Simulation summary

Compound; Symmetry; Theory; Remark; Result
rhombohedral MoO₂ (molybdenum oxide); R3m; rev-vdW-DF2; -; unit cell volume (hexagonal axes, 9 atoms) 102.3 Å³
KLa2RuO6; C2/m; DFT-r2SCAN; not the ground state; unit cell volume (20 atoms) 300.8 Å³
rhombohedral Ti-Cu-Al compound Ti₂CuAl₂; R3m; SevenNet-0 (machine-learned potential); -; "conventional cell volume (hexagonal axes) 238.1 Å³; number of atoms in the cell 15; volume per atom 15.88 Å³"
orthorhombic Ta-Ni-Rh compound Ta₂Ni₃Rh₃; Amm2; DFT-r2SCAN; -; "unit cell volume (16 atoms) 212.8 Å³; volume per atom 13.30 Å³"
Ba4Pd5Rh3Cd4; Cm; DFT-PBEsol; -; "unit-cell volume 786.1 Å³; number of formula units Z 2"
triclinic C₄H₁₂CuN₈; P-1; r2SCAN+rVV10; -; "volume of the unit cell (Z = 2) 432.5 Å³; volume per atom 8.650 Å³"
trigonal TiWC (titanium tungsten carbide); P3m1; PET-OMat-S (machine-learned potential); -; "unit cell volume (Z = 1) 37.99 Å³; volume per atom 12.66 Å³"
orthorhombic Mo-Sn compound MoSn₂; Fddd; HSEsol; -; "unit cell volume 962.1 Å³; number of formula units Z 16"
Pd2Co3NiSn8; P1; DFT-HSE06; -; "unit cell volume 256.7 Å³; number of atoms in the cell 14"
hexagonal CaCo₃Rh₃As₄ (calcium cobalt rhodium arsenide); P-6m2; DFT-r2SCAN; -; unit cell volume (11 atoms) 160.2 Å³
cubic PtSi (platinum silicide); P2₁3; DFT-PBEsol; -; "unit-cell volume 117.6 Å³; number of atoms in the cell 8"
trigonal La₆Al₃S₁₄ (lanthanum aluminum sulfide); P3; DFT-r2SCAN; -; "unit cell volume (Z = 1) 540.7 Å³; volume per atom 23.51 Å³"
cubic YRhTe (yttrium rhodium telluride); F-43m; DFT-r2SCAN; -; unit cell volume (12 atoms) 275.1 Å³
orthorhombic TiNb₂MoN₄ (titanium niobium molybdenum nitride); Pmm2; HISS; -; unit cell volume (Z = 1) 79.06 Å³
tetragonal Mg₂Cu₂SnSb (magnesium copper tin antimonide); P-4m2; PET-OMAD-S (machine-learned potential); -; "cell volume 116.2 Å³; number of atoms in the cell 6"
orthorhombic Ta₃Mn₃Ir₃AlTl₂; Imm2; DFT-HSE06; -; "volume of the unit cell 365.0 Å³; number of formula units Z 2; volume per atom 15.21 Å³"